Computed values

iron (Fe) (Fm-3m, No. 225), at 7.5 GPa
functional: DFT (r2SCAN)
remark: doubtful
mean coefficient of linear thermal expansion at room temperature: 8.119 10⁻⁶/K
Gruneisen gamma at room temperature: 2.103
Cp at room temperature: 24.02 J/(mol K)
entropy S at T = 298.15 K: 25.58 J/(mol K)
expt.: Fe (Im-3m) at ambient pressure: linear thermal expansion coefficient 11.7 10⁻⁶/K (ingot iron); Fe (bcc, Im-3m) at ambient pressure: Grüneisen parameter 1.6; Fe (α, Im-3m) at ambient pressure: heat capacity 25.1 J/(mol K) (298.2 K), standard entropy 27.28 J/(mol K) (298 K)

CdHgTe2 (Cm, No. 8)
functional: r²SCAN+rVV10
S_vib(50 K): 55.6 J/(mol K)
S_vib(100 K): 105.6 J/(mol K)
S_vib(200 K): 168.4 J/(mol K)
S_vib(298 K): 206.8 J/(mol K)
S_vib(600 K): 276.0 J/(mol K)
S_vib(1000 K): 326.8 J/(mol K)